compound & space group & case & theory & remark & formation energy [eV per atom] \\
\hline
V$_2$CoGa & Immm, No. 71 & - & r2SCAN & - & -0.20 \\
Ta3Cu3N & Fd-3m & - & r2SCAN & - & -0.41 \\
Mn2RhN & R3m & - & r2SCAN & - & -0.45 \\
Ag$_2$CrTe$_4$ & Imma, No. 74 & - & r2SCAN+rVV10 & - & -0.13 \\
Li$_3$MnAmN$_3$ & R$\bar{3}$, No. 148 & - & r2SCAN & - & -0.78 \\
La2CuAuIn2Ga4 & Pmm2 & 1 + 1 superlattice & optPBE-vdW & doubtful: it includes the strain energy of another functional's geometry & -0.52 \\
In$_4$SnO$_8$ & C2/m, No. 12 & - & HSE06 & - & -1.57 \\
ScSe$_2$S & Cmcm, No. 63 & - & optB86b-vdW & - & -1.17 \\
CsH$_2$Br$_3$ & C2/c, No. 15 & - & r2SCAN+rVV10 & - & -0.90 \\
Pd15CuBi4 & P4/mmm & - & r2SCAN & - & -0.20 \\
AgInC$_4$P$_2$N$_2$ & Cmm2, No. 35 & - & PBEsol & - & 0.92 \\
Zn4S2SeTe & R3m & - & SCAN & doubtful: it includes the strain energy of another functional's geometry & -0.74 \\
Hf2N & I41/amd & - & WC & doubtful: it includes the strain energy of another functional's geometry & -1.49 \\
Ni$_5$Al$_3$ & Cmmm, No. 65 & - & PBEsol & - & -0.58 \\
HfTa$_3$N$_4$ & Pmmm, No. 47 & - & r2SCAN & - & -1.23 \\
Rb$_2$ZnBeFeTe$_4$ & C2/c, No. 15 & - & r2SCAN+rVV10 & - & -0.69 \\